HSE06+SOC gives free holes in inverse spinel dizinc stannate [#74] a maximum S²σ/τ at 300 K of 26 ×10¹⁰ W/(m K² s), a maximum S²σ/τ at 600 K of 34 ×10¹⁰ W/(m K² s) and a maximum S²σ/τ at 900 K of 39 ×10¹⁰ W/(m K² s).
HSE06+SOC predicts that CB electrons in Gd2S3-type scandium sesquioxide has a maximum S²σ/τ at 300 K of 3.7 ×10¹⁰ W/(m K² s), a maximum S²σ/τ at 600 K of 10 ×10¹⁰ W/(m K² s) and a maximum S²σ/τ at 900 K of 17 ×10¹⁰ W/(m K² s).
HSE06+SOC gives free holes in BaZr$_2$O$_5$ [#12] a maximum S²σ/τ at 300 K of 4.8 ×10¹⁰ W/(m K² s), a maximum S²σ/τ at 600 K of 7.3 ×10¹⁰ W/(m K² s) and a maximum S²σ/τ at 900 K of 10 ×10¹⁰ W/(m K² s).
HSE06+SOC predicts that free holes in octalithium stannate [#148] has a maximum S²σ/τ at 300 K of 35 ×10¹⁰ W/(m K² s), a maximum S²σ/τ at 600 K of 46 ×10¹⁰ W/(m K² s) and a maximum S²σ/τ at 900 K of 47 ×10¹⁰ W/(m K² s).
HSE06+SOC gives free holes in palladium(II) diphosphate [#15] (remark: The holes are so heavy that they may hop rather than move in bands, which the calculation assumes) a maximum S²σ/τ at 300 K of 6.9 ×10¹⁰ W/(m K² s), a maximum S²σ/τ at 600 K of 6.8 ×10¹⁰ W/(m K² s) and a maximum S²σ/τ at 900 K of 6.1 ×10¹⁰ W/(m K² s).
HSE06+SOC predicts that holes in Ag2HgGeSeS3 [Cm] has a maximum S²σ/τ at 300 K of 18 ×10¹⁰ W/(m K² s), a maximum S²σ/τ at 600 K of 41 ×10¹⁰ W/(m K² s) and a maximum S²σ/τ at 900 K of 57 ×10¹⁰ W/(m K² s).
HSE06+SOC gives CB electrons in bismuth oxysulphide [#58] a max. power factor/τ (Seebeck magnitude ≥ 100 μV/K, T = 300 K) of 2.1 ×10¹⁰ W/(m K² s), a max. power factor/τ (Seebeck magnitude ≥ 100 μV/K, T = 600 K) of 5.9 ×10¹⁰ W/(m K² s) and a max. power factor/τ (Seebeck magnitude ≥ 100 μV/K, T = 900 K) of 16 ×10¹⁰ W/(m K² s).
r2SCAN+SOC gives holes in Ba4SbPO [I4mm] (remark: The undoped crystal's own electrons and holes change the coefficient by 10 μV/K or more up to 10¹⁸ per cm³ at 900 K, and the second set's often at heavier doping and lower temperature too. Those values hang on the gap, and on giving electrons and holes the same relaxation time. r2SCAN usually makes a gap too narrow. HSE06 gives these bands a gap of 1.07 eV) a max. power factor/τ (Seebeck magnitude ≥ 100 μV/K, T = 300 K) of 3.0 ×10¹⁰ W/(m K² s) and a max. power factor/τ (Seebeck magnitude ≥ 100 μV/K, T = 600 K) of 9.1 ×10¹⁰ W/(m K² s).